Simulation summary

rhombohedral Sr₃PaO₆ (space group R-3, rhombohedral) by DFT-r2SCAN -> energy above hull 59 meV/atom, cohesive energy 6.09 eV/atom, states at Fermi level 0.44 per eV per atom, unenhanced Sommerfeld coefficient 10.3 mJ/(mol K²), density 5.46 g/cm³, formation energy with spin-orbit coupling -3.241 eV/atom
triclinic Ti₆Ni₅Ga (space group P-1, triclinic) by DFT-r2SCAN -> energy above hull 40 meV/atom, cohesive energy 4.91 eV/atom, states at Fermi level 0.74 per eV per atom, unenhanced Sommerfeld coefficient 20.9 mJ/(mol K²), density 6.53 g/cm³